1. FeNiLaCaO₆ (Pc, no. 7): r²SCAN+U unit cell volume 222.4 Å³, number of atoms in the cell 20, volume per atom 11.12 Å³
2. GaCuAu₂ (P4/mmm, no. 123): DFT (LDA) unit cell volume 59.14 Å³, number of atoms in the cell 4
3. PtCaAs (P6̄m2, no. 187): vdW-DF2 unit cell volume 70.05 Å³, number of formula units Z 1, volume per atom 23.35 Å³
4. K₄SiCN₄ (C2/m, no. 12): PET-OMat-S (machine-learned potential) unit cell volume 419.5 Å³, number of formula units Z 2, volume per atom 20.97 Å³
5. α-Si3N4 (P31c): DFT-PBE unit cell volume (Z = 4) 298.9 Å³, volume per atom 10.68 Å³
6. Nb5Ir4Pd (P4/mmm): DFT-PBEsol unit cell volume 156.0 Å³, number of atoms in the cell 10
7. As₃PS₆ (Pm, no. 6): rVV10 unit cell volume (Z = 1) 220.8 Å³, volume per atom 22.08 Å³
8. Sc₂AsP (R3̄m, no. 166): DFT-PBEsol unit cell volume (hexagonal axes) 227.0 Å³, number of formula units Z 3
9. Hf3Al4C6 (R-3m): DFT-r2SCAN unit cell volume (hexagonal axes) 463.7 Å³, number of atoms in the cell 39, volume per atom 11.89 Å³
10. WRuRhPt (Pmmm): DFT-r2SCAN unit cell volume 57.64 Å³, number of atoms in the cell 4
11. Hg₃La (Pm3̄m, no. 221): DFT-PBEsol unit cell volume 102.1 Å³, number of formula units Z 1
12. CuGaSn (F-43m): N12 unit cell volume (12 atoms) 225.6 Å³
13. B₃C₂N₃ (R3̄c, no. 167): r²SCAN+rVV10 unit cell volume (hexagonal axes, 576 atoms) 5167 Å³, volume per atom 8.970 Å³
14. Al₃Au₂AgSc₃ (P31c, no. 159): DFT-r2SCAN unit cell volume (18 atoms) 332.0 Å³
15. Ti₂ZnCs₂O₆ (C222₁, no. 20): DFT-r2SCAN unit cell volume (Z = 4) 818.8 Å³
16. GaAl₃Pt₄Ge₄ (P4̄3m, no. 215): PET-OMat-S (machine-learned potential) unit cell volume 216.2 Å³, number of formula units Z 1